r2SCAN+rVV10 gives AuSbTe2 [R-3m] a width of hyperbolic range of 0.00 eV and a mean interband ε2 from 800 to 2500 nm of 62.

DFT-r2SCAN gives tristrontium diarsenate [R-3m] an electronic permittivity by r2SCAN of 3.13.

DFT-r2SCAN gives AlCa2Rh3 [R-3m] a bulk modulus of 115 GPa.

DFT-r2SCAN gives KO6TaW [Ima2] an energy of formation of -2.69 eV/atom.

DFT-r2SCAN predicts that Sr2IrInN [P4/mmm] has an absorption of a small sphere in water (400 to 700 nm) of 30 μm²/μm³ and an absorption of a small sphere in water (700 to 1350 nm) of 6.0 μm²/μm³.

DFT-r2SCAN predicts that a neutral missing oxygen atom (v_O) in orthorhombic perovskite calcium iridate (Wyckoff position 4c at (0.46, 0.25, 0.61), O-rich limit) has a unrelaxed formation energy of 3.93 eV and a change of net moment of 0.1 μB.

DFT-r2SCAN predicts that TiNb2Ga2 [P4/mbm] has a permittivity at 633 nm (ε1) of 3.9 and a permittivity at 633 nm (ε2) of 18.

r2SCAN+rVV10 shifted to the HSE06 gap gives Ce3PaRb3Te8 [R-3m] a refractive index at long wavelengths of 2.27, an electronic permittivity of 5.15, a refractive index at 589 nm of 2.45, a birefringence at long wavelengths of 0.170, a birefringence at 589 nm of 0.266 and an onset of direct absorption at 1 per μm of 2.18 eV.